Calculated properties

According to r²SCAN, calcium magnesium palladium oxide (CaMgPd₂O₆) (Amm2) has a cell volume V (20 atoms) of 211.8 Å³.
At the GGA-PBE level, 4H-Au shows a cell volume V of 71.89 Å³ and a number of atoms in the cell of 4.
At the r²SCAN level, GaAlB2As4 (Imm2) shows a cell volume V (32 atoms) of 586.1 Å³ and a volume per atom of 18.32 Å³.
According to r2SCAN+rVV10, cesium potassium rhenium sulfide (CsKReS₄) (P2₁/m) has a cell volume V of 412.6 Å³ and a number of formula units Z of 2.
According to r²SCAN, barium lanthanum nickel silicide (BaLaNi₄Si₂) (P-6m2) has a cell volume V of 148.7 Å³ and a number of atoms in the cell of 8.
At the LDA+U level, BaAgSF (P4/nmm) shows a cell volume V (8 atoms) of 157.0 Å³ and a volume per atom of 19.62 Å³.
According to HSE, barium gallium silicide (BaGaSi) (P-6m2) has a cell volume V of 80.18 Å³ and a number of formula units Z of 1.
At the r2SCAN+rVV10 level, As₆S₅ (P1) shows a cell volume V (33 atoms) of 843.8 Å³.
According to r²SCAN, beta-W-type Nb₃In has a cell volume V of 149.7 Å³ and a number of atoms in the cell of 8.
At the r²SCAN level, orthorhombic PtSi (Pnma) shows a cell volume V of 120.6 Å³ and a number of atoms in the cell of 8.
According to PET-OMat-S (machine-learned potential), barium silicide (BaSi₂) (P6₃/mmc) has a cell volume V of 153.8 Å³ and a number of formula units Z of 2.
At the GGA-PBEsol level, LaHfNO₂ (Pmma) shows a cell volume V (10 atoms) of 138.1 Å³.